{"compound": "Cs2U2O7", "space_group": "C2/m", "system": "+2.25% biaxial strain in the (001) plane", "method": "vdW-DF2", "strain energy per atom [meV/atom]": 10.22, "avg. in-plane stress (+ = tension) [GPa]": 3.405}
{"compound": "LaMnInS3", "space_group": "#11", "method": "r2SCAN+rVV10 shifted to the HSE06 gap", "refractive index extrapolated to infinite wavelength": 2.67, "ε_∞": 7.15, "real refractive index (589 nm)": 2.96, "birefringence Δn at long wavelengths": 0.079, "Δn at 589 nm": 0.118, "direct absorption onset at α = 1 μm⁻¹ [eV]": 2.60}
{"compound": "CaSnV2O8", "space_group": "#12", "method": "r2SCAN", "wavenumber of the most intense infrared band [cm^-1]": 715, "intensity of the strongest IR band [km/mol]": 3246, "sum of infrared (IR) band intensities [km/mol]": 10148, "highest infrared-active longitudinal optical mode frequency [cm^-1]": 1016}
{"compound": "Ag6Te2Se", "space_group": "C2/m", "system": "holes", "method": "r2SCAN + SOC", "remark": "The undoped crystal's own electrons and holes change the coefficient by 10 μV/K or more up to 10¹⁹ per cm³ at 300 K, up to 10²⁰ at 600 K and up to 10²⁰ at 900 K, and the second set's often at heavier doping and lower temperature too. Those values, of which some even have their sign reversed, hang on the gap, and on giving electrons and holes the same relaxation time. r2SCAN usually makes a gap too narrow. HSE06 gives these bands a gap of 0.07 eV", "peak relaxation-time-normalized power factor at 300 K [×10¹⁰ W/(m K² s)]": 6.1, "peak relaxation-time-normalized power factor at 600 K [×10¹⁰ W/(m K² s)]": 20, "peak relaxation-time-normalized power factor at 900 K [×10¹⁰ W/(m K² s)]": 41}
{"compound": "Zr5Sn3S", "space_group": "P63/mcm", "system": "(0001) surface, ending in Zr2S over Zr3Sn3 and, on the other side, ending in Zr3Sn3 over Zr2S", "method": "r2SCAN", "mean specific surface energy [J/m2]": 1.56, "half the trace of the mean surface stress tensor (tensile positive) [N/m]": 1.1}
{"compound": "Ce6Mg23Sb", "space_group": "#225", "method": "r2SCAN", "Mg–Mg nearest-neighbor distance [Å]": 2.99, "Ce–Sb nearest-neighbor distance [Å]": 3.16}
{"compound": "CaPt3B", "space_group": "P-6m2", "method": "r2SCAN", "shear modulus [GPa]": 65.6, "Young's modulus [GPa]": 175, "Poisson ratio (ν)": 0.34, "ρ [g/cm^3]": 13.7, "bulk modulus of elasticity [GPa]": 177, "universal anisotropy index A^U": 3.0}
{"compound": "WHfSi3C5", "space_group": "#156", "method": "PET-OMat-S (machine-learned potential)", "VRH shear modulus G [GPa]": 82.07, "isotropic Young's modulus in the Voigt–Reuss–Hill (VRH) scheme [GPa]": 214.4, "second-order elastic constant C11 [GPa]": 321.5, "second-order elastic constant C12 [GPa]": 107.6, "second-order elastic constant C13 [GPa]": 105.4, "second-order elastic constant C33 [GPa]": 386.2}
{"compound": "CaCd2P2", "space_group": "P-3m1", "method": "r2SCAN", "heat of formation [eV/atom]": -0.72}
{"compound": "Sr4CaO5", "space_group": "I4/m", "method": "r2SCAN + SOC", "valence-band spin-splitting energy [meV]": 0.00, "spin-splitting parameter α of the valence band [eV Å]": 0.00, "magnitude of the conduction-band spin splitting [meV]": 0.00, "SOC-induced spin-splitting parameter α (conduction band) [eV Å]": 0.00}
{"compound": "TiTe3", "space_group": "#11", "method": "HSE12", "calculated E_g [eV]": 0.00}
{"compound": "Hf0.889Zr0.111Se2", "space_group": "#164", "system": "random alloy", "method": "r2SCAN+rVV10", "heat of formation [eV/atom]": -1.55}
{"compound": "Hg dissolved in Pt at 500 K", "method": "r2SCAN", "minimum segregation energy [eV]": -0.680, "solute misfit volume [Å3]": 4.074}
{"compound": "Y2Cu4Zn3Al", "space_group": "#115", "method": "r2SCAN", "average volume per atom [Å³/atom]": 16.7}
{"compound": "Sc3Mg2Pd3", "space_group": "#123", "method": "r2SCAN", "heat of formation [eV/atom]": -0.65}
{"compound": "Na2SnTeO6", "space_group": "P21/c", "method": "r2SCAN", "conduction-band effective mass [m_e]": 0.49}
{"compound": "Zr3NbCN3", "space_group": "#38", "method": "TM", "DOS within ~0.2 eV of E_F [states/eV per atom]": 0.323}
{"compound": "CsRuIO6", "space_group": "#149", "method": "r2SCAN", "magnetic moment per atom [μB per atom]": 0.22}
{"compound": "TiRhCu", "space_group": "#15", "system": "biaxially strained by +1.5% in the (010) plane", "method": "HSE06", "calculated E_g [eV]": 0.00}
{"compound": "alpha-Ga4GeO8", "space_group": "C2/m", "method": "r2SCAN", "shear modulus [GPa]": 82.5, "Young's modulus [GPa]": 214, "Poisson ratio (ν)": 0.30, "ρ [g/cm^3]": 5.65, "bulk modulus of elasticity [GPa]": 166, "universal anisotropy index A^U": 0.65}
{"compound": "mullite-type Bi2Al4O9", "method": "r2SCAN", "a-axis lattice thermal conductivity at 300 K (r2SCAN, phonon BTE) [W/m·K]": 7.89, "lattice thermal cond. κ_latt ∥ b (T = 300 K, r2SCAN, Boltzmann eq.) [W/m·K]": 9.21, "c-axis phonon thermal conductivity κ_ph at T = 300 K (Boltzmann transport equation, r²SCAN meta-GGA) [W/m·K]": 9.48, "phonon MFP at 50% of cumulative κ_L at 300 K from the Boltzmann transport equation with r2SCAN [nm]": 109.5, "κ_L (avg., isotopically pure, 300 K, r2SCAN-BTE) [W/m·K]": 8.89, "fractional four-phonon contribution to the inverse lifetime of heat-carrying phonons at 300 K from Boltzmann transport theory at the r2SCAN level [%]": 4.2}
{"compound": "stillwellite-type SrBPO5", "method": "r2SCAN", "ρ [g/cm^3]": 3.75, "signed distance to the hull of all other phases (positive above) [meV/atom]": -25, "cohesive energy (E_coh) [eV/atom]": 6.10, "observed": "density 3.699 g/cm³ (trigonal, X-ray density)"}
{"compound": "ScNi4Ga2Al", "space_group": "#166", "method": "r2SCAN", "electric field gradient V_zz at Sc [×10²¹ V/m²]": -0.90, "quadrupole asymmetry parameter for scandium": 0.00, "unsigned quadrupole coupling constant (QCC) of Sc [MHz]": 4.77, "Sc NQR frequency ν_NQR (highest line) [MHz]": 1.02, "electric field gradient V_zz at Ga [×10²¹ V/m²]": 1.54, "quadrupole asymmetry parameter for gallium": 0.00}
{"compound": "KGaSnS4", "space_group": "#82", "system": "+1.5% biaxial strain parallel to (001), zero out-of-plane strain", "method": "CAM-B3LYP", "calculated smallest valence-to-conduction band gap at the same k-point [eV]": 6.096, "observed": "unstrained KGaSnS4 (cubic, Pa-3): band gap 2.1 eV"}